First-principles data

- Ta₂V₃Fe (space group R3̄m): PBEsol elastic stiffness c33 360.2 GPa, elastic stiffness c44 98.71 GPa, Voigt-Reuss-Hill Poisson ratio ν_VRH 0.324, aggregate compressional wave velocity V_P 5.614 km s⁻¹, polycrystalline transverse sound velocity 2.867 km s⁻¹, Debye temperature from elastic constants 396.2 K
- YSnF₇ (space group P2₁): r2SCAN electron effective mass m_e* at 3° to [101̄] 0.79 m_e, electron effective mass along the b axis 0.81 m_e, electron effective mass m_e* at 15° to [101] 0.95 m_e
- Al2TiBr8 (space group Pnnm): r2SCAN+U+rVV10 net magnetization 0.0 μ_B/atom
- RbAuS (space group Cmcm): r2SCAN + spin-orbit coupling bandgap (r2SCAN, SOC included) 2.17 eV
- YAlSe₃ (space group Pm): r2SCAN+rVV10 shifted to the HSE06 gap computed E_onset − E_g 0.04 eV, direct absorption onset at α = 10 μm⁻¹ 3.68 eV, linear absorption coefficient (direct transitions, 589 nm) 0.00 per μm, ideal solar conversion efficiency of a 0.5 micron thick PV cell without phonon-assisted absorption 11.7 %
- Rh₂NbSn (space group I4/mmm): r2SCAN N(E_F) 0.56 per eV per atom
- TaWAl₂ (space group Pm): r2SCAN mean imaginary part of the interband dielectric function from 800 to 2500 nm 26
- PdZrF8 (space group P21/c): r2SCAN+rVV10 volume per atom 12 Å³ per atom
- Ag₅Sb (space group Amm2): r2SCAN average Bader volume per Ag atom 18.1 Å^3, average Bader volume per Sb atom 23.6 Å^3
- Y(SeO₃)F (space group P2₁/m): HSE06 computed bandgap 5.5 eV
- Nb₂CuSn (space group P4/mmm): r2SCAN number of electrons in occupied 4d states per Nb atom 4.4, normalized first moment of the occupied Nb 4d projected density of states about E_F -2.22 eV, number of electrons in occupied 3d states per Cu atom 9.7, normalized first moment of the occupied Cu 3d projected density of states about E_F -3.31 eV, number of electrons in occupied 5s states per Sn atom 1.2, normalized first moment of the occupied Sn 5s projected density of states about E_F -8.64 eV
- Y5In2As (space group I4/mcm): r2SCAN C_abs/V of a small sphere in water (400–700 nm) 19 μm²/μm³, C_abs/V of a small sphere in water (700–1350 nm) 4.8 μm²/μm³
- Rb2SiP4O13 (space group P-1): r2SCAN shortest P–O distance 1.47 Å, shortest Si–O distance 1.76 Å, shortest Rb–O distance 2.80 Å
- Pt₄SSe₅Te₂ (space group P3m1), Cl replacing Se (site 1 of 5), substitution level 1/15: OFR2 density of electronic states g(E) within roughly 0.4 eV on either side of the Fermi level 0.332 states/eV per atom
- La₁₈.₁₈O₆₃.₆₄Si₁₈.₁₈ glass, interstitial Na atom, ⟨…⟩ over sites: r2SCAN (remark: the same calculation in HSE06 failed its lab check; a learned potential made the glass) (+/0) charge transition level above the VBM 4.15 eV
- KLiBe₂Cl₆ (space group R3̄): r2SCAN+rVV10 shifted to the HSE06 gap zero-frequency electronic refractive index 1.60, high-frequency dielectric constant 2.57, index of refraction n for 589 nm light 1.62, Δn (long-wavelength limit) 0.063, refractive-index anisotropy at 589 nm 0.066, Abbe number 53